Simulation summary

Q: What does r2SCAN give for tetragonal Ba4Sm4Zn2Ni2Mn2Fe2O21 (space group P-4m2)?
A: The bulk modulus is 150 GPa.

Task: estimate the r2SCAN result for hexagonal Sc2Tc3Rh (space group P6_3/mmc).
Answer: bulk modulus 197 GPa

Q: What does r2SCAN give for Y2Pb (space group P4/nmm) (on the lattice of Y2Sb)?
A: The bulk modulus is 70 GPa.

Q: What does HISS give for orthorhombic Cs2ZnSi (space group Cmcm)?
A: The bulk modulus is 14 GPa.

Task: estimate the r2SCAN result for Si (space group C2/m).
Answer: bulk modulus 88 GPa
In the lab, Si (Fd-3m) shows a bulk modulus of 97.9 GPa (diamond anvil XRD).

Task: estimate the r2SCAN result for hexagonal ordered Hf0.75Zr0.25N (space group P6_3/mmc).
Answer: bulk modulus 272 GPa

Task: estimate the r2SCAN result for orthorhombic TaNb6Mo5 (space group Cmmm).
Answer: bulk modulus 218 GPa

Task: estimate the r2SCAN result for tetragonal Ca2Au3ZnGa4 (space group P-4m2).
Answer: bulk modulus 81 GPa

Task: estimate the SevenNet-l3i5 (machine-learned potential) result for tetragonal Ga4SiO4 (space group I-4).
Answer: bulk modulus 72 GPa

Q: What does r2SCAN give for rhombohedral Zn16MnHf15O48 (space group R3)?
A: The bulk modulus is 193 GPa.

Task: estimate the r2SCAN result for V6CoNi (space group Pm-3).
Answer: bulk modulus 222 GPa

Q: What does r2SCAN give for tetragonal Sc5AuAg4 (space group P4/mmm)?
A: The bulk modulus is 93 GPa.

Q: What does r2SCAN give for KTlBiF6 (space group Pc)?
A: The bulk modulus is 33 GPa.

Q: What does r2SCAN give for Ca4CeN4 (space group C2/m)?
A: The bulk modulus is 81 GPa.

Q: What does r2SCAN+rVV10 give for monoclinic C7H13NO2S2 (space group P2_1)?
A: The bulk modulus is 14 GPa.

Task: estimate the LDA result for ZnHfN2 (space group P3m1).
Answer: bulk modulus 214 GPa

Q: What does MACE-MPA-0 (machine-learned potential) give for rhombohedral Ti2Ni5 (space group R-3m)?
A: The bulk modulus is 166 GPa.

Task: estimate the r2SCAN result for monoclinic neodymium sulfate (space group C2/c).
Answer: bulk modulus 63 GPa

Q: What does r2SCAN give for tetragonal Fe2NiPt (space group I4/mmm)?
A: The bulk modulus is 200 GPa.

Q: What does r2SCAN give for orthorhombic La3Ni6Zn5 (space group Immm)?
A: The bulk modulus is 92 GPa.

Task: estimate the HSE06 result for orthorhombic CoGaAl2 (space group Cmcm).
Answer: bulk modulus 116 GPa

Q: What does r2SCAN give for orthorhombic CaSn4 (space group Cmcm)?
A: The bulk modulus is 47 GPa.

Q: What does r2SCAN+U give for rhombohedral Fe5Cr(PO4)6 (space group R3)?
A: The bulk modulus is 157 GPa.

Q: What does r2SCAN give for tetragonal PtCuAu2 (space group P4mm)?
A: The bulk modulus is 180 GPa.

Q: What does r2SCAN give for tetragonal YTaRu2 (space group P4/mmm)?
A: The bulk modulus is 175 GPa.

Task: estimate the r2SCAN result for tetragonal CoPt9Zn2 (space group P4/mmm).
Answer: bulk modulus 241 GPa

Q: What does r2SCAN+rVV10 give for monoclinic AuIrTe4 (space group P2/m)?
A: The bulk modulus is 44 GPa.

Task: estimate the r2SCAN+rVV10 result for triclinic C8H16N2O12Se2V2 (space group P-1).
Answer: bulk modulus 26 GPa

Q: What does r2SCAN give for tetragonal Ta2Ni9Sn (space group P4/mmm)?
A: The bulk modulus is 213 GPa.

Task: estimate the EAM (force field) result for AuCu2Ag (space group I-4m2).
Answer: bulk modulus 133 GPa

Task: estimate the PET-OMAD-S (machine-learned potential) result for tetragonal WPt2Al (space group P4/mmm).
Answer: bulk modulus 245 GPa

Q: What does r2SCAN give for hexagonal LuPt3Be2 (space group P6/mmm)?
A: The bulk modulus is 185 GPa.